hexagonal beryllium oxide (10-10) grown on rutile-type iridium oxide (101) | r2SCAN+rVV10 (remark: this method missed its lab check) | film material's bulk static relative permittivity normal to the interface: 6.71 | clamped-ion bulk permittivity of the film material in the film thickness direction: 2.95